TaAgRb2Se4 [Fddd] by r2SCAN+rVV10 => mean Bader basin volume (Rb) 29.2 Å³, mean Bader basin volume (Ag) 23.0 Å³, mean Bader basin volume (Ta) 15.6 Å³, mean Bader basin volume (Se) 39.1 Å³
Mn3La11C18 [R-3] by r2SCAN meta-GGA => mean Bader basin volume (La) 21.5 Å³, mean Bader basin volume (Mn) 16.6 Å³, mean Bader basin volume (C) 13.8 Å³
PuPb2TlBr8 [P2/m] by r2SCAN+U => mean Bader basin volume (Tl) 32.8 Å³, mean Bader basin volume (Pb) 26.5 Å³, mean Bader basin volume (Pu) 21.8 Å³, mean Bader basin volume (Br) 41.9 Å³
RbFeCl4 [Pnma] by r2SCAN+U+rVV10 => mean Bader basin volume (Rb) 29.6 Å³, mean Bader basin volume (Fe) 11.0 Å³, mean Bader basin volume (Cl) 34.4 Å³
Al2BiSb [I-42d] by r2SCAN+rVV10 => mean Bader basin volume (Al) 11.4 Å³, mean Bader basin volume (Bi) 50.0 Å³, mean Bader basin volume (Sb) 49.0 Å³
Cd2OS [P3m1] by r2SCAN meta-GGA => mean Bader basin volume (Cd) 19.2 Å³, mean Bader basin volume (O) 16.6 Å³, mean Bader basin volume (S) 26.9 Å³
V2TiEuO8 [C2] by r2SCAN meta-GGA => mean Bader basin volume (Eu) 17.9 Å³, mean Bader basin volume (Ti) 6.9 Å³, mean Bader basin volume (V) 7.7 Å³, mean Bader basin volume (O) 15.9 Å³
C16H15NO2S [P-1] by r2SCAN+rVV10 => mean Bader basin volume (C) 9.0 Å³, mean Bader basin volume (H) 6.8 Å³, mean Bader basin volume (O) 16.6 Å³, mean Bader basin volume (N) 17.2 Å³, mean Bader basin volume (S) 21.0 Å³
YCeCl5 [P21/m] by r2SCAN+U => mean Bader basin volume (Ce) 21.5 Å³, mean Bader basin volume (Y) 15.4 Å³, mean Bader basin volume (Cl) 28.9 Å³
Au4Ca3Ba2 [P21/c] by r2SCAN meta-GGA => mean Bader basin volume (Ba) 29.4 Å³, mean Bader basin volume (Ca) 15.6 Å³, mean Bader basin volume (Au) 40.1 Å³
ZrH2I2Br2 [C2/m] by r2SCAN+rVV10 => mean Bader basin volume (Zr) 13.7 Å³, mean Bader basin volume (H) 9.4 Å³, mean Bader basin volume (I) 44.8 Å³, mean Bader basin volume (Br) 38.5 Å³
CuLi2NaS2 [Ibam] by r2SCAN meta-GGA => mean Bader basin volume (Na) 9.2 Å³, mean Bader basin volume (Li) 3.7 Å³, mean Bader basin volume (Cu) 20.2 Å³, mean Bader basin volume (S) 35.3 Å³